Simulation summary

[r2SCAN] KGeON (space group Pca2₁, no. 29): α_e = 1.72, polaron binding energy for electrons = 94 meV, effective mass of the electron polaron = 0.50 m₀, Frohlich coupling strength for holes = 5.21, hole-polaron binding energy E_b = 299 meV, hole-polaron mass m_pol = 15 m₀
[r2SCAN+rVV10 and r2SCAN] ZrGeTeSe₃ (space group Cmc2₁, no. 36): α_e = 0.424, polaron binding energy for electrons = 9.6 meV, effective mass of the electron polaron = 0.59 m₀, Frohlich coupling strength for holes = 0.483, hole-polaron binding energy E_b = 11 meV, hole-polaron mass m_pol = 0.56 m₀